When uranium diantimonide (USb$_{2}$) [P4/nmm] is calculated with PBEsol, the unit cell volume (6 atoms) is 153.7 Å³ and the volume per atom is 25.61 Å³.